Simulation summary

MACE-MPA-0 (machine-learned potential) run on Pd5CaSe in P4/mmm, tetragonal finished: cell volume V (Z = 1) = 124.0 Å³, volume per atom = 17.72 Å³
SevenNet-l3i5+D3(BJ) (machine-learned potential) run on PbSnAs2 in R3m, rhombohedral finished: unit cell volume (hexagonal axes) = 399.8 Å³, number of atoms in the cell = 12
MACE-MPA-0 (machine-learned potential) run on Ga4AlAs5 in I-4, tetragonal finished: cell volume V = 471.6 Å³, number of formula units Z = 2
r2SCAN+rVV10 run on Tl3Hg3ScO3 in C2/m finished: unit-cell volume (40 atoms) = 833.2 Å³, volume per atom = 20.83 Å³
OFR2 run on PbZnCd2Se2Te2 in Cm, monoclinic finished: unit cell volume (Z = 2) = 482.4 Å³, volume per atom = 30.15 Å³
r²SCAN run on Li2Sr6Cr2ON8 in P-1 finished: volume of the unit cell = 286.1 Å³, number of formula units Z = 1, volume per atom = 15.06 Å³
GGA-PBEsol run on In3BiPt in Cm, monoclinic finished: volume of the conventional unit cell (Z = 2) = 260.8 Å³, volume per atom = 26.08 Å³
PET-OMat-S (machine-learned potential) run on Ti2Mo in I4/mmm finished: unit cell volume = 99.76 Å³, number of atoms in the cell = 6
r²SCAN run on AgZn2AlSe4 in I-42m finished: volume of the unit cell = 378.1 Å³, number of atoms in the cell = 16
GFN1-xTB (tight binding) run on Ge7Si9 in P3m1, trigonal finished: unit-cell volume = 366.1 Å³, number of formula units Z = 1
r²SCAN run on CoNi6Cu in R-3m, rhombohedral finished: volume of the conventional unit cell (hexagonal axes, Z = 3) = 255.6 Å³
PET-OMat-S (machine-learned potential) run on Ru3CuAl4 in Cmmm, orthorhombic finished: volume of the unit cell (16 atoms) = 216.9 Å³
SevenNet-0 (machine-learned potential) run on Pd4Co2Si3 in Amm2, orthorhombic finished: volume of the conventional unit cell (18 atoms) = 238.6 Å³, volume per atom = 13.26 Å³
r2SCAN+rVV10 run on AgMg2InSe4 in Pmn2_1, orthorhombic finished: unit cell volume (Z = 2) = 429.4 Å³
r2SCAN+rVV10 run on TaSe2 in R-3m finished: cell volume V (hexagonal axes) = 1798 Å³, number of atoms in the cell = 81
GGA-PBEsol run on HfZrCN in P3m1, trigonal finished: unit cell volume (4 atoms) = 48.22 Å³
r²SCAN run on B2Ga2Al3As7 in R3m, rhombohedral finished: volume of the conventional unit cell (hexagonal axes) = 852.1 Å³, number of atoms in the cell = 42, volume per atom = 20.29 Å³
PET-OMat-S (machine-learned potential) run on Cu7Pd2 in P-31m, trigonal finished: volume of the conventional unit cell (Z = 1) = 114.4 Å³
r²SCAN run on Zn2ScSbO6 in R3 finished: volume of the unit cell (hexagonal axes, 30 atoms) = 332.7 Å³
LDA run on SbSe in P-3m1, trigonal finished: volume of the unit cell = 313.2 Å³, number of formula units Z = 6, volume per atom = 26.10 Å³
r²SCAN run on La2Si in Pnma, orthorhombic finished: unit cell volume (Z = 4) = 363.4 Å³, volume per atom = 30.28 Å³
GGA-PBEsol run on InGaS3 in P6_3/mmc, hexagonal finished: unit cell volume (Z = 2) = 209.2 Å³, volume per atom = 20.92 Å³
GGA-PBEsol run on CuGa4AlTe8 in P-42m, tetragonal finished: unit cell volume = 411.0 Å³, number of formula units Z = 1
GGA-PBEsol run on Zn5S3Se2 in R3m finished: volume of the conventional unit cell (hexagonal axes) = 614.4 Å³, number of atoms in the cell = 30
GGA-PBE run on rock-salt TiC in Fm-3m finished: unit cell volume = 81.52 Å³, number of atoms in the cell = 8, volume per atom = 10.19 Å³
GGA-PBEsol run on SiAl in Cmmm, orthorhombic finished: unit cell volume = 61.54 Å³, number of formula units Z = 2, volume per atom = 15.39 Å³
r²SCAN run on YMn4Fe8 in I4/mmm finished: unit cell volume = 352.6 Å³, number of atoms in the cell = 26, volume per atom = 13.56 Å³
r²SCAN run on KYP2O7 in P21/m finished: unit cell volume (Z = 2) = 338.1 Å³
GGA-PBEsol run on VNbN in P3m1, trigonal finished: unit cell volume (Z = 1) = 35.77 Å³
r²SCAN run on Ta4Ir5Ga in C2/m, monoclinic finished: volume of the unit cell (Z = 4) = 621.6 Å³
GGA-PBEsol run on Nb3VAu2 in P1 finished: unit cell volume = 99.98 Å³, number of formula units Z = 1, volume per atom = 16.66 Å³
LDA run on SnSiO4 in Cmmm, orthorhombic finished: unit cell volume = 116.1 Å³, number of formula units Z = 2